trigonal AlMo5O9 (P-3); r²SCAN+U; crystallographic density D_x 6.32 g/cm³; energy above the convex hull of competing phases 29 meV/atom
orthorhombic La4AlSbN (Cmcm); r²SCAN+rVV10; crystallographic density D_x 5.84 g/cm³
tetragonal Fe7Ir (P4/mmm); r2SCAN meta-GGA; crystallographic density D_x 9.91 g/cm³
Zr6CN2 (P-31m); r2SCAN meta-GGA; crystallographic density D_x 6.50 g/cm³
Si20Al18.5O49.2N12.3 glass; r²SCAN+rVV10 (remark: a learned potential made the glass); dens. 2.785 g/cm³; Young's modulus 122.759 GPa; average cation coordination 4.191; average bond length 1.739 angstrom; ΔE_form -2.625 eV per atom
amorphous As44Ge11Te45; a learned potential; dens. 5.160 g/cm³; atomic number density ρ_0 31.589 atoms/nm³; ⟨r⟩ 2.731
amorphous Ge27Sb13Se31.8S28.2; a learned potential; dens. 3.997 g/cm³; atomic number density ρ_0 34.585 atoms/nm³; ⟨r⟩ 2.704
monoclinic Sr3Cu3Mn2O4S3 (P2); r2SCAN meta-GGA; crystallographic density D_x 5.13 g/cm³; energy above the convex hull of competing phases 71 meV/atom; cohesive energy 4.68 eV per atom; electronic DOS g(E_F) 0.12 per eV per atom
rhombohedral aluminum selenide (R-3c); r2SCAN meta-GGA; crystallographic density D_x 4.70 g/cm³; energy above the convex hull of competing phases 87 meV/atom; cohesive energy 3.87 eV per atom [experimental value: Al2Se3 (phase not stated): cohesive energy = 3.93 eV per atom (heats of formation); Al2Se3 (α): density = 3.91 g/cm³]
tetragonal Zn5OSe4 (I-4m2); HSE06 hybrid DFT; crystallographic density D_x 5.380 g/cm³; mean nearest-neighbour distance 2.341 angstrom; lattice parameter a 3.904 angstrom; c 26.69 angstrom; d_avg (Zn site to first-shell neighbours) 2.360 angstrom
trigonal Bi3Te2S (P-3m1); r²SCAN+rVV10; crystallographic density D_x 7.82 g/cm³; energy above the convex hull of competing phases 53 meV/atom; cohesive energy 2.85 eV per atom [experimental value: density = 8.13 g/cm³ (sulphotsumoite, calculated from cell, X-ray)]
Hf23.5Sc11.7Al3.9O42N18.9 glass; r²SCAN+rVV10 (remark: a learned potential made the glass); dens. 7.662 g/cm³; Young's modulus 154.722 GPa; average cation coordination 5.658; average bond length 2.105 angstrom; ΔE_form -3.036 eV per atom
epsilon-vanadyl phosphate (Cc); r2SCAN meta-GGA; crystallographic density D_x 3.29 g/cm³; energy above the convex hull of competing phases -72 meV/atom; cohesive energy 5.59 eV per atom
CoTiTaO6 (P42nm); r²SCAN+U; crystallographic density D_x 6.86 g/cm³; DFT+SOC formation energy -2.633 eV per atom
hexagonal FeWN2 (P6_3/mmc); r2SCAN meta-GGA; crystallographic density D_x 11.32 g/cm³; energy above the convex hull of competing phases -10 meV/atom; cohesive energy 5.96 eV per atom
orthorhombic HgReO3 (Pmmm); r²SCAN+rVV10; crystallographic density D_x 9.89 g/cm³; energy above the convex hull of competing phases 170 meV/atom; cohesive energy 4.71 eV per atom; electronic DOS g(E_F) 0.36 per eV per atom
rhombohedral scandium oxide (R-3c); SCAN; crystallographic density D_x 3.94 g/cm³ [experimental value: Sc2O3 (Ia-3): density = 3.864 g/cm³ (powder, given as specific gravity)]
tetragonal Mg2PdCd2 (I4/mmm); r2SCAN meta-GGA; crystallographic density D_x 6.73 g/cm³; energy above the convex hull of competing phases 0 meV/atom; cohesive energy 2.29 eV per atom; electronic DOS g(E_F) 0.26 per eV per atom
amorphous Zr36La26Nb23Y15 oxide; r²SCAN+rVV10 (remark: a learned potential made the glass); mass density ρ_m 5.55 g/cm³
orthorhombic La3ReO8 (Cmcm); r2SCAN meta-GGA; crystallographic density D_x 7.19 g/cm³
orthorhombic titanium ditelluride (Fdd2); r2SCAN meta-GGA; crystallographic density D_x 5.577 g/cm³; mean nearest-neighbour distance 2.731 angstrom; lattice parameter a 11.18 angstrom; b 26.08 angstrom; c 7.431 angstrom; ⟨d_NN⟩ (Ti site, 4-fold coordination) 2.768 angstrom [experimental value: TiTe2 (P-3m1): density = 6.24 g/cm³]
Ta6Co6Si (R-3m); r2SCAN meta-GGA; crystallographic density D_x 13.96 g/cm³; energy above the convex hull of competing phases 41 meV/atom; cohesive energy 6.49 eV per atom; electronic DOS g(E_F) 0.81 per eV per atom
rhombohedral CsNaInBi (R3m); r2SCAN meta-GGA; crystallographic density D_x 4.729 g/cm³; mean nearest-neighbour distance 3.352 angstrom; lattice parameter a 5.250 angstrom; c 21.17 angstrom; ⟨d_NN⟩ (In site, 6-fold coordination) 3.361 angstrom
Se-As-In glass (36 at.% As and 7 at.% In, balance Se); r²SCAN+rVV10 (remark: a learned potential made the glass); dens. 4.634 g/cm³; Young's modulus 17.863 GPa; ⟨CN⟩ 2.620; average bond length 2.484 angstrom; ΔE_form -0.122 eV per atom